Computed values

* Na2TiTeO6 (R3): MACE-MPA-0 (machine-learned potential) volume of the unit cell (hexagonal axes) 387.1 Å³, number of formula units Z 3
* indium tin oxide (InSnO₂) (I4mm): DFT-r2SCAN volume of the unit cell (8 atoms) 166.0 Å³
* BeF2 (P6222): DFT-r2SCAN (remark: doubtful) volume of the unit cell (9 atoms) 109.3 Å³
* intermetallic Zr₃Pt₆Fe₂Co (C2/m): BEEF-vdW volume of the unit cell 380.6 Å³, number of atoms in the cell 24
* Ge₅Si₃ (P4̄3m): r2SCANh volume of the unit cell 172.4 Å³, number of formula units Z 1
* Cs2CaI3Cl (Immm): r2SCAN+D4 volume of the unit cell 641.5 Å³, number of formula units Z 2, volume per atom 45.82 Å³
* intermetallic Fe₂CoPd₉ (P4/mmm): DFT-PBEsol volume of the unit cell 166.7 Å³, number of formula units Z 1
* Si3As4O12 (R3): DFT-r2SCAN volume of the unit cell (hexagonal axes) 938.8 Å³, number of formula units Z 3
* HfZrO4 (Pc): DFT-r2SCAN volume of the unit cell 140.0 Å³, number of atoms in the cell 12
* aluminum tungsten oxide (AlWO₄) (C2/m): r2SCAN+U volume of the unit cell (Z = 4) 237.8 Å³, volume per atom 9.910 Å³
* manganese gallium germanide (MnGaGe) (I4/mmm): MACE-MPA-0 (machine-learned potential) volume of the unit cell 179.7 Å³, number of formula units Z 4
* strontium copper silicide (SrCu₄Si) (Cmmm): DFT-r2SCAN volume of the unit cell 188.0 Å³, number of atoms in the cell 12, volume per atom 15.67 Å³
* cesium lithium bismuth chloride (Cs₂LiBiCl₆) (Fm3̄m): DFT-PBEsol volume of the unit cell 1154 Å³, number of formula units Z 4
* LaSbS3 (P21/c): r2SCAN+rVV10 volume of the unit cell 513.8 Å³, number of formula units Z 4
* intermetallic V₂In (I4/mmm): PET-OMat-S (machine-learned potential) volume of the unit cell 97.51 Å³, number of atoms in the cell 6
* NdN (Fm-3m): B3LYP volume of the unit cell (8 atoms) 140.4 Å³, volume per atom 17.55 Å³
* CsIF (I4/mmm): DFT-r2SCAN volume of the unit cell (12 atoms) 413.5 Å³, volume per atom 34.46 Å³
* NaInGeO₄ (I4̄): SCAN+rVV10 volume of the unit cell 220.3 Å³, number of atoms in the cell 14, volume per atom 15.74 Å³
* scheelite-type silver perrhenate: r2SCAN+rVV10 volume of the unit cell (24 atoms) 323.0 Å³
* Ga₄AsSb₃ (Cm): SevenNet-0 (machine-learned potential) volume of the unit cell 453.8 Å³, number of formula units Z 2
* KTP-type rubidium titanyl phosphate: LAK volume of the unit cell (Z = 8) 899.2 Å³
* intermetallic Zr₈RhPd₃ (P4/mmm): DFT-r2SCAN volume of the unit cell (12 atoms) 238.1 Å³
* intermetallic LaPb₃ (Pm3̄m): DFT-PBEsol volume of the unit cell 116.2 Å³, number of atoms in the cell 4, volume per atom 29.05 Å³
* AgHg2I5 (P1): DFT-PBEsol volume of the unit cell (8 atoms) 328.6 Å³, volume per atom 41.07 Å³